DFT results

WMo3SSe7 (Pm); r2SCAN+D3(BJ); calculated smallest direct gap: 1.379 eV